DFT results

tin telluride (SnTe) in Pnma, orthorhombic, neutral tin-site vacancy (VSn) by r2SCAN+rVV10 -> vacancy-induced change in total magnetic moment 0.00 μ_B
hafnium triselenide (HfSe$_3$) in P2$_1$/m, monoclinic, neutral hafnium-site vacancy (VHf) by r2SCAN+rVV10 -> vacancy-induced change in total magnetic moment 0.00 μ_B
Ca3IrIn5 in P-62m, neutral In vacancy by r2SCAN -> vacancy-induced change in total magnetic moment 0.00 μ_B
lanthanum chromium titanium oxide La$_3$CrTi$_3$O$_{12}$ in Pm, monoclinic, neutral oxygen-site vacancy (VO) by r2SCAN+U -> vacancy-induced change in total magnetic moment 0.89 μ_B
Pt2GaGeSe8 in C2/m, neutral Se vacancy by r2SCAN+D4 -> vacancy-induced change in total magnetic moment 0.00 μ_B
OsPt$_3$Sb$_3$As$_3$Te$_2$ in P2$_1$, monoclinic, neutral antimony-site vacancy (VSb) by r2SCAN+rVV10 -> vacancy-induced change in total magnetic moment 0.91 μ_B
CsNbTeO$_6$ in Ima2, orthorhombic, neutral oxygen-site vacancy (VO) by r2SCAN -> vacancy-induced change in total magnetic moment 0.00 μ_B
palladium tin sulfide PdSnS in P2$_1$3, cubic, neutral tin-site vacancy (VSn) by r2SCAN+rVV10 -> vacancy-induced change in total magnetic moment 0.87 μ_B
lanthanum copper tungsten oxide LaCuW$_2$O$_8$ in P$\bar{1}$, triclinic, neutral oxygen-site vacancy (VO) by r2SCAN -> vacancy-induced change in total magnetic moment 0.00 μ_B
LaPtIn intermetallic in P$\bar{6}$2m, hexagonal, neutral indium-site vacancy (VIn) by r2SCAN -> vacancy-induced change in total magnetic moment 0.00 μ_B
CuAu-ordered GaAlAs$_2$ in P$\bar{4}$m2, tetragonal, neutral aluminum-site vacancy (VAl) by r2SCAN -> vacancy-induced change in total magnetic moment 2.72 μ_B
MgS in F-43m, neutral Mg vacancy by r2SCAN -> vacancy-induced change in total magnetic moment 2 μ_B